Calculations on KBaPdF6 (Cm) with r2SCAN meta-GGA yield a cell volume (18 atoms) of 265.9 Å³.
Calculations on MoCo4Pt (F-43m, No. 216) with DFT (PBEsol) yield a volume of the unit cell of 277.7 Å³, a number of atoms in the cell of 24 and a volume per atom of 11.57 Å³.
Calculations on Lu3Y2P4 (R-3m, No. 166) with r2SCAN+rVV10 yield a cell volume (hexagonal axes) of 622.4 Å³ and a number of formula units Z of 3.
Calculations on Cs2AlIO6 (Fm-3m) with r2SCAN+rVV10 yield a volume of the unit cell (40 atoms) of 529.6 Å³.
Calculations on Sn2GeC5 (Pm, No. 6) with r2SCAN meta-GGA yield a volume of the conventional unit cell of 124.5 Å³ and a number of formula units Z of 1.
With r2SCAN meta-GGA, we obtain for low-temperature orthorhombic sodium cyanide (Pmmn, No. 59) a unit cell volume of 93.70 Å³ and a number of atoms in the cell of 6.
Calculations on MnFe3Ni6 (P21/m) with r2SCAN meta-GGA yield a unit cell volume of 224.4 Å³ and a number of atoms in the cell of 20.
With r2SCAN+rVV10, we obtain for LaY4Bi5 (Immm, No. 71) a unit cell volume of 644.0 Å³ and a number of atoms in the cell of 20.